Simulation summary

Within DFT (r2SCAN), Ga3InLa2 (Fmmm, #69) is found to have an unscreened Drude plasma energy of 3.57 eV, a minimum unscreened ħω_p over polarizations of 3.10 eV, an energy of the lowest plasmon mode of 12.59 eV, a total solar absorptance of an opaque surface of 51 %, a fraction of daylight transmitted by a 10-nm-thick film of 30 % and an energy width ΔE of the hyperbolic window of 0.00 eV.
Within DFT (LDA), Zn4Ca2B4ON (Cmmm, #65) is found to have a density of states within about 0.4 eV of the Fermi energy of 0.235 states/eV per atom.
PbIn2AgBa (I4mm, #107) was studied in DFT (r2SCAN), where its ħω_p equals 3.65 eV, its rms band velocity at the Fermi level equals 7.36 ×10⁵ m/s, its ρ·λ equals 30.9 ×10⁻¹⁶ Ω m², its ω_p,min equals 1.91 eV, its ω_p,max equals 4.26 eV and its ρλ along the most favorable axis equals 23.4 ×10⁻¹⁶ Ω m².
Within HSE06 + SOC, n-type carriers in spinel zinc gallate (Fd-3m, #227) is found to have a thermoelectric power at 300 K and a carrier density of 1e+18 cm⁻³ of -330 uV/K, a thermoelectric power at 300 K and a carrier density of 1e+19 cm⁻³ of -148 uV/K and a thermoelectric power at 300 K and a carrier density of 1e+20 cm⁻³ of -40 uV/K.
Within r2SCAN+U, Ba2Sr6Cu3Co5O24 (P2) is found to have a saturation magnetization of 0.39 T and a spin polarization at E_F of -43 %.
Within r2SCAN and r2SCAN+rVV10, SrCl2·6H2O (P321) (remark: signs depend on the cell's orientation) is found to have an electronic term of the EO tensor element r11 of -0.17 pm/V and an electronic term of the EO tensor element r41 of 0.00 pm/V.
Within hybrid DFT (HSE06), Ni7Au (Fm-3m, #225) (remark: doubtful) is found to have a bulk elastic modulus of 158 GPa.
Within DFT (LDA), CrV2B6 (P6/mmm, #191) is found to have a net magnetic moment μ of 0.05 Bohr magnetons per atom.
Within r2SCAN with HSE06 band edges, a bromine vacancy in La2NBr2F (Ibam, #72) is found to have a photoluminescence linewidth at 300 K for recombination of a valence-band hole with the defect in charge state 0 of 0.45 eV.
NiCo5 (P-62m, #189) (double counting: fixed, bands: r2scan, kelvin: 600) was studied in r2SCAN+DMFT at 600 K with a fixed double counting, where its magnetic-ion PDOS normalized to the total DOS at the poorer DMFT gap edge (0 when the gap is absent or determined by a wide band) equals 0.00 %.
Within r2SCAN+rVV10, the (100) surface of CsOH·3H2O (P21/c, #14) (outermost layer a half-occupied layer of H, subsurface a half-occupied layer of O, a half-occupied layer of H and 2 H) is found to have a change in distance of the outermost H atoms from the slab midplane on relaxation of -0.04 Å.
Within hybrid DFT (HSE06), Cu3Se2O6Cl2 (P-1, #2) is found to have a magnitude of the largest Cu magnetic moment within atomic spheres of 0.76 Bohr magnetons.